Calculated properties

- LiNaAl2S4 (space group I-4): GW (G₀W₀@r²SCAN) theoretical E<sub>gap</sub> 5.68 eV
- tetragonal Ca<sub>4</sub>SnO<sub>5</sub> (space group P4/n): DFT-r2SCAN theoretical E<sub>gap</sub> 2.53 eV
- orthorhombic BaCaZnBi<sub>2</sub> (space group Cmc2<sub>1</sub>): DFT-HSE06 theoretical E<sub>gap</sub> 0.44 eV
- monoclinic La<sub>4</sub>PdS<sub>7</sub> (space group C2/m): DFT-HSE06 theoretical E<sub>gap</sub> 0.57 eV